Simulation summary

| Crystal | Symmetry | Method | Result |
|---|---|---|---|
| Mg₃GeC₂N₆ | C2/m | PBEsol | unit cell volume 279.3 Å³; number of formula units Z 2 |
| Zr₂CoPt | Pmc2₁ | r2SCAN | cell volume V 141.7 Å³; number of atoms in the cell 8 |
| GaAlCrF₆ | C2 | r²SCAN+U | conventional cell volume 269.6 Å³; number of formula units Z 2 |
| MnSiN₂ | Pna2₁ | HSE06 | volume of the unit cell (16 atoms) 172.6 Å³ |
| CuAgZn₄In₂Se₈ | Amm2 | r2SCAN | volume of the unit cell 782.6 Å³; number of atoms in the cell 32 |
| W₂Se₃Te | P3m1 | rev-vdW-DF2 | volume of the conventional unit cell (6 atoms) 130.4 Å³ |
| TaTiSn₂C₄ | P3m1 | PBEsol | volume of the conventional unit cell (8 atoms) 117.3 Å³ |
| ZrPtGe₂ | P4/nmm | PBEsol | cell volume V (Z = 2) 135.7 Å³ |
| InNb₆Te₃Se₅ | P6̄ | r2SCAN | volume of the conventional unit cell (15 atoms) 328.5 Å³ |
| GeSi3O8 | Immm | PBEsol | cell volume V 198.0 Å³; number of formula units Z 2; volume per atom 8.248 Å³ |
| TlPN₂ | I4̄2d | r²SCAN+rVV10 | unit cell volume 206.2 Å³; number of formula units Z 4 |
| KCo₂Zn₉ | P6/mmm | PBEsol | volume of the unit cell (Z = 1) 203.5 Å³ |
| Ni₁₀Zn₈PbTe₂ | I4/mmm | r2SCAN | unit cell volume (42 atoms) 591.8 Å³ |
| YSc₂Pd₃ | P4/mmm | PET-OMat-S (machine-learned potential) | cell volume V 116.2 Å³; number of formula units Z 1 |
| ZnSc₂HfO₆ | R3̄ | MACE-MPA-0 (machine-learned potential) | volume of the conventional unit cell (hexagonal axes) 378.2 Å³; number of formula units Z 3 |
| Mn₆IrPt | P6̄m2 | r2SCAN | conventional cell volume (8 atoms) 92.12 Å³ |
| zinc-blende InN | - | LAK | volume of the conventional unit cell 129.5 Å³; number of formula units Z 4; volume per atom 16.19 Å³ |
| Na2Ag2TiS4 | C222 | PET-MAD-S 1.6 (machine-learned potential) | cell volume V (Z = 2) 432.4 Å³; volume per atom 24.02 Å³ |
| K₂ClBr | P4/mmm | r2SCAN | unit cell volume 134.8 Å³; number of atoms in the cell 4; volume per atom 33.70 Å³ |
| CaSc2O4 | Pnma | r2SCAN | conventional cell volume 328.7 Å³; number of atoms in the cell 28 |
| YSi2N3 | Pnma | r2SCAN | conventional cell volume (Z = 8) 610.1 Å³ |
| TaW₄Ir₅ | P4/mmm | r2SCAN | unit cell volume (Z = 1) 150.7 Å³ |
| AlSbO4 | Cmmm | PBEsol | unit cell volume (12 atoms) 123.5 Å³ |
| KGeO₆I | P312 | MACE-MPA-0 (machine-learned potential) | volume of the conventional unit cell 141.0 Å³; number of formula units Z 1; volume per atom 15.67 Å³ |
| In₃Ga₂N₅ | Cm | PBEsol | conventional cell volume 274.4 Å³; number of atoms in the cell 20; volume per atom 13.72 Å³ |
| NbRuSi | F4̄3m | LDA | unit cell volume (12 atoms) 197.1 Å³ |
| TiAuAl | P6̄2m | MACE-MPA-0 (machine-learned potential) | volume of the unit cell 150.7 Å³; number of atoms in the cell 9 |
| ZrNbCN | P4/mmm | PBE | unit cell volume 46.92 Å³; number of atoms in the cell 4 |
| NiSn₂ | Pnma | r2SCAN | volume of the unit cell 240.8 Å³; number of formula units Z 4 |
| HfSnSe₂Te₂ | Pm | HSE06+D3(BJ) | cell volume V (Z = 1) 163.6 Å³; volume per atom 27.27 Å³ |
| CaO | - | PBE+D3 | unit cell volume (Z = 4) 111.7 Å³ |
| TaZn2 | I4/mmm | r2SCAN | unit-cell volume 90.29 Å³; number of formula units Z 2; volume per atom 15.05 Å³ |